Calculated properties

## ZrNbO4 (P-4m2, tetragonal)
GGA-PBEsol results
unit cell volume (Z = 1): 64.07 Å³

## CsPbBr2Cl (P4/mmm, tetragonal)
r²SCAN results
unit cell volume: 200.7 Å³
number of atoms in the cell: 5

## MgZn3Te4 (I-42m, tetragonal)
r2SCAN+rVV10 results
unit cell volume: 471.4 Å³
number of formula units Z: 2

## Cr2ZrVO6 (P-31c, trigonal)
r²SCAN results
unit cell volume (20 atoms): 210.4 Å³

## AlH2Br (C2/m, monoclinic)
rev-vdW-DF2 results
remark: doubtful: it relaxed to a cell whose proportions differ from the given one's by over 8%
unit cell volume: 323.0 Å³
number of atoms in the cell: 16

## Ag7Si (Fm-3m, cubic)
MACE-MPA-0 (machine-learned potential) results
unit cell volume (Z = 4): 562.0 Å³

## Si2GeC (Ama2, orthorhombic)
PET-OMAD-S (machine-learned potential) results
unit cell volume (Z = 4): 245.1 Å³
volume per atom: 15.32 Å³

## Mg2Cd2S3Te (P3m1, trigonal)
GGA-PBEsol results
unit cell volume: 206.7 Å³
number of formula units Z: 1
volume per atom: 25.84 Å³